First-principles data

| compound | space group | method | result |
|---|---|---|---|
| CaPbTi2O6 | P4mm | MACE-MPA-0 (machine-learned potential) | cell volume 136.6 Å³; number of atoms in the cell 10 |
| FrCdI₃ | C2/m, #12 | PET-MAD-S 1.6 (machine-learned potential) | cell volume (20 atoms) 964.9 Å³ |